β-zinc tetraborate, Al replacing B (site 1 of 2), 1 of 16 replaced / DFT (r2SCAN) (remark: doubtful: two programs disagree under PBEsol) / energy of substitution: -1.24 eV
orthorhombic In5Ga3PAs7 (space group Pmm2), Al replacing Ga (next to 3 As and 1 P), 1 of 6 replaced / hybrid DFT (HSE06) (remark: doubtful: it includes the strain energy of another functional's geometry) / energy of substitution: -0.37 eV
RbLi2SbBr6 (space group R-3), Sn substituting for Sb, 1 in 4 / r²SCAN+rVV10 / energy of substitution: -0.15 eV
Cd3Zn3S5Se (space group P1), Li substituting for Zn (site 1 of 3), 1 in 6 / vdW-DF-C09 (remark: doubtful: it includes the strain energy of another functional's geometry) / energy of substitution: -0.13 eV
monoclinic Sn2Ge9Si (space group Cm), Sb replacing Sn (next to 4 Ge), 1 of 4 replaced / DFT (r2SCAN) / energy of substitution: 0.61 eV
orthorhombic Ca2MgAu3Al4 (space group C222), Ge replacing Al (site 3 of 3), 1 of 12 replaced / SevenNet-0 (machine-learned potential) / energy of substitution: -0.26 eV
trigonal Nb2CuCS2 (space group P3m1), W replacing Nb (3-fold site), 1 of 8 replaced / hybrid DFT (HSE06) / energy of substitution: 2.07 eV
monoclinic Ge2SnF8 (space group C2/m), O replacing F (site 3 of 3), 1 of 24 replaced / SevenNet-0 (machine-learned potential) (remark: doubtful: it includes the strain energy of another functional's geometry) / energy of substitution: 2.11 eV
Ag2Cr2O7 (space group P-1), Mo substituting for Cr (site 1 of 2), 1 in 8 / DFT (r2SCAN) (remark: doubtful: the cells may differ in a second way, such as a distortion that only some of them made, so their differences needn't come from the stated change) / energy of substitution: -0.44 eV
triclinic IrPS3Se (space group P-1), As replacing Se, 1 of 6 replaced / rVV10 / energy of substitution: 0.76 eV
chalcopyrite silver indium ditelluride, Pb replacing In, 1 of 8 replaced / SCAN+rVV10 (remark: doubtful: it includes the strain energy of another functional's geometry) / energy of substitution: 0.96 eV
monoclinic Y3Zn2Ga4 (space group C2/m), Ta replacing Y (site 2 of 2), 1 of 9 replaced / DFT (r2SCAN) / energy of substitution: 2.41 eV
orthorhombic Ca2CuZn4Ge3 (space group C222), As replacing Ge (4-fold site), 1 of 9 replaced / DFT (PBEsol) / energy of substitution: -0.06 eV
tetragonal Ag2Al (space group P4/nmm), Cu replacing Ag (next to 12 Ag), 1 of 16 replaced / DFT (r2SCAN) / energy of substitution: 0.42 eV
tetragonal NaLi2CrO4 (space group I-42m), Sr replacing Na, 1 of 4 replaced / DFT (PBEsol) / energy of substitution: -1.97 eV
tetragonal Yb2MnSe4 (space group I41/amd), Cr replacing Mn, 1 of 4 replaced / DFT (r2SCAN) (remark: doubtful) / energy of substitution: 1.27 eV